CdCu3S4 (P4mm) / rev-vdW-DF2 / cell volume (8 atoms): 152.8 Å³ / volume per atom: 19.11 Å³